According to HSEsol, Pd₃AuSn₆ in R3̄m has a computed VBM–CBM gap of 0.0 eV. At the r2SCAN+SOC level, the (101̄0) surface of RhCu₅ in R32 (film thickness 6.4 Å) shows a computed VBM–CBM gap of 0.0 eV.